{"formula": "Sc2NbGaC", "sg": "P4/mmm", "xc": "BEEF-vdW", "unit cell volume [Å³]": 85.00, "number of atoms in the cell": 5}
{"formula": "Cd3MnAs2I2", "sg": "P3m1, no. 156", "xc": "GGA-PBEsol", "unit cell volume (Z = 1) [Å³]": 255.4}
{"formula": "CaNiSi2", "sg": "R3m", "xc": "HSE", "unit cell volume (hexagonal axes) [Å³]": 213.7, "number of atoms in the cell": 12}
{"formula": "CsAl3", "sg": "I-4m2, no. 119", "xc": "r²SCAN", "unit cell volume [Å³]": 672.2, "number of atoms in the cell": 24}
{"formula": "Ru2GeSi", "sg": "Fm-3m, no. 225", "xc": "PET-OMat-S (machine-learned potential)", "unit cell volume [Å³]": 212.9, "number of formula units Z": 4, "volume per atom [Å³]": 13.31}
{"formula": "Pb3Hf2SnO9", "sg": "Pm, no. 6", "xc": "GGA-PBEsol", "remark": "doubtful: it relaxed to a cell whose proportions differ from the given one's by over 8%", "unit cell volume (Z = 1) [Å³]": 209.5, "volume per atom [Å³]": 13.97}
{"formula": "CdAmTiSbO7", "sg": "Imma, no. 74", "xc": "r²SCAN", "unit cell volume [Å³]": 545.6, "number of atoms in the cell": 44}
{"formula": "SnO", "sg": "Cmce", "xc": "r2SCAN+rVV10", "unit cell volume [Å³]": 279.0, "number of formula units Z": 8}
{"formula": "Ag2ZnSnS3", "sg": "C2, no. 5", "xc": "r2SCAN+rVV10", "unit cell volume (28 atoms) [Å³]": 593.9}
{"formula": "RuAl2", "sg": "P4/mmm", "xc": "HSE", "unit cell volume (Z = 1) [Å³]": 49.47, "volume per atom [Å³]": 16.49}
{"formula": "Pb4SnS5", "sg": "R-3m, no. 166", "xc": "SOGGA", "unit cell volume (hexagonal axes, 30 atoms) [Å³]": 746.7, "volume per atom [Å³]": 24.89}
{"formula": "K2Po", "sg": "Fm-3m, no. 225", "xc": "r²SCAN", "unit cell volume (12 atoms) [Å³]": 584.6, "volume per atom [Å³]": 48.72}